First-principles data

ZrAgGe2 (space group P4/nmm) by DFT-HSE06 → enthalpy of formation -0.42 eV atom⁻¹
BiCaS<sub>2</sub>Br (space group C2/m), (110) surface plane, film thickness 7.7 Å by DFT-r2SCAN → valence band maximum below the vacuum level 6.27 eV
MnCs<sub>3</sub>Br<sub>5</sub> (space group I4/mcm) by r2SCAN+U+rVV10 → specific heat c<sub>v</sub> at 298 K 0.258 kJ/(kg K)
Co<sub>4</sub>Y<sub>3</sub>Ge<sub>4</sub> (space group Immm) by DFT-r2SCAN → enthalpy of formation -0.55 eV atom⁻¹
In3AlPAs3 (space group Pmm2), at 4 GPa by DFT-PBEsol → softest optical mode frequency at q = 0 (negative if unstable) 36.54 cm⁻¹
AgPd<sub>4</sub>Ni (space group P4/mmm) by DFT-r2SCAN → imaginary part of the dielectric constant due to interband transitions at 3 eV 9.9, imaginary part of the dielectric constant due to interband transitions at 5 eV 5.0
La2CuAu3Ge4 (space group P-4m2) by DFT-r2SCAN → calculated density 9.93 g/cm³
BeGeAs2 (space group I-42d), (211) surface by DFT-r2SCAN → surface energy σ 1.00 J m-2
Ga<sub>2</sub>ZnMg<sub>9</sub> (space group P4/mmm) by DFT-r2SCAN → modulus of rigidity (G) 25.0 GPa, E 63.8 GPa, Poisson ratio (ν) 0.27, calculated density 2.94 g/cm³, bulk modulus under hydrostatic loading 47.1 GPa, universal anisotropy 0.27
In<sub>2</sub>YRbF<sub>6</sub> (space group R3), under an applied pressure of 1.5 GPa by DFT-r2SCAN → softest optical mode frequency at q = 0 (negative if unstable) 51.54 cm⁻¹
arsenopyrite-type RhSb<sub>2</sub> by r2SCAN shifted to the HSE06 gap + SOC → calculated absorption onset relative to the band gap 0.52 eV, photon energy at which the direct absorption coefficient reaches 10 μm⁻¹ 0.93 eV, α<sub>dir</sub>(589 nm) 45 per μm, ideal solar cell efficiency η (thickness L = 0.5 μm, direct absorption) 0.3 %
IrNbSi<sub>2</sub> (space group Pbam) by DFT-r2SCAN → K<sub>0</sub> 230 GPa
CrCe<sub>2</sub>Tl<sub>3</sub>Se<sub>6</sub> (space group C2/m) by r2SCAN+rVV10 → 6s orbital population per Tl atom (occupied states) 1.9, Tl 6s-band center vs. E<sub>F</sub> (occupied states) -5.31 eV, 6p orbital population per Tl atom (occupied states) 1.0, 5d orbital population per Ce atom (occupied states) 1.8, 4f orbital population per Ce atom (occupied states) 1.2, Ce 4f-band center vs. E<sub>F</sub> (occupied states) -0.29 eV
VAl<sub>2</sub>Sr<sub>3</sub>O<sub>9</sub> (space group P-3m1) by DFT-r2SCAN → modulus of rigidity (G) 111 GPa, E 277 GPa, Poisson ratio (ν) 0.25, calculated density 5.17 g/cm³, bulk modulus under hydrostatic loading 181 GPa, universal anisotropy 0.21
Al<sub>2</sub>B<sub>3</sub>O<sub>8</sub>H (space group Pnma), (100) surface plane, outermost layer H (out of O<sub>3</sub>H), subsurface O, 2 Al, 2 O, 3 O (out of O<sub>3</sub>H) and 2 O, from the bulk band edges by DFT-r2SCAN → conduction band minimum below the vacuum level 1.14 eV
Sr2Pt4Si3 (space group I-4m2), -1% biaxial strain in the (100) plane by DFT-r2SCAN → atomic volume 19.3 Å³/atom